Calculated properties

vdW-DF-C09 gives tetragonal CoNiSi (P4/nmm) a total spin moment of 0.00 μB per formula unit. DFT (r2SCAN) predicts that CaHfN2 (R-3m) has a magnetic moment of 0.00 μB/formula unit. r2SCAN+rVV10 gives CsCd(NO2)3 (R3) a magnetic moment of 0.00 μB/formula unit. DFT (r2SCAN) predicts that orthorhombic Mg$_{4}$B$_{6}$O$_{14}$ (Fmm2) has a total magnetic moment per formula unit of 0.00 μB. DFT (PBE) predicts that rhombohedral Pt$_{2}$RbTe$_{3}$ (R-3m) has a total spin moment of 0.00 μB per formula unit. DFT (r2SCAN) predicts that cubic Nb$_{3}$As (Pm-3n) has a total spin moment of 0.00 μB per formula unit. r2SCAN+U gives monoclinic Na$_{2}$CoN$_{4}$O$_{12}$ (P2$_{1}$/c) a net moment per formula unit of 3.00 μB. r2SCAN+rVV10 gives Cs2LiCl3 (Cmcm) a total magnetic moment of 0.00 μB per formula unit. LAK gives rhombohedral CrTiI$_{6}$ (R3) (remark: another spin order may be lower) a net moment per formula unit of 4.0 μB. r2SCAN+rVV10 gives CaFe2O4-type strontium yttrium oxide a total spin moment of 0.00 μB/formula unit. TASK predicts that rhombohedral Cu$_{3}$FeMg$_{2}$ (R-3m) (remark: not the ground state) has a net magnetic moment of 2.88 μB per formula unit. DFT (r2SCAN) predicts that orthorhombic AgYSe$_{2}$ (P2$_{1}$2$_{1}$2$_{1}$) has a total spin moment per formula unit of 0.00 μB. DFT (r2SCAN) predicts that orthorhombic Hf$_{2}$CoLaN$_{4}$ (Pmma) (remark: the magnetic order is undecided) has a net magnetic moment per f.u. of 0.37 Bohr magnetons. PW91 predicts that tetragonal FeTiLa$_{2}$O$_{6}$ (P4/mmm) (remark: another spin order may be lower) has a magnetic moment of 1.31 μB/formula unit. r2SCAN+rVV10 gives monoclinic CrCuBaTe$_{3}$ (P2$_{1}$/m) a net magnetic moment per f.u. of 0.00 Bohr magnetons. r2SCAN+rVV10 gives tetragonal SnIn$_{2}$Se (I-42d) a net magnetic moment of 0.00 μB/formula unit. DFT (PBE) predicts that rhombohedral CrCu$_{2}$KCl$_{6}$ (R-3) has a total spin moment of 0.00 μB per formula unit. r2SCAN+rVV10 predicts that tetragonal InCd$_{2}$LiTe$_{4}$ (I-42m) has a magnetic moment per formula unit of 0.00 μB. DFT (r2SCAN) predicts that monoclinic Sn$_{2}$Te$_{5}$ (C2/m) has a total moment μ$_{tot}$ of 0.00 μB per formula unit. optB86b-vdW predicts that trigonal Ga$_{2}$Mn$_{2}$Se$_{5}$ (P-3m1) (remark: not the ground state) has a total magnetic moment per formula unit of 9.44 μB. DFT (r2SCAN) predicts that orthorhombic Al$_{6}$ZnFe$_{5}$ (Cmmm) has a net magnetic moment of 3.15 μB per formula unit. hybrid DFT (HSE06) predicts that beta-H$_{2}$NiO$_{2}$ (remark: other calculations of this phase find no net moment) has a total spin moment of 2.0 μB per formula unit. r2SCANh gives K2ZrAs2O6 (R-3m) a magnetic moment of 0.00 μB/formula unit. r2SCAN+U+rVV10 predicts that C4H20MnN4O18V6 (P-1) has a net moment per formula unit of 5.00 μB.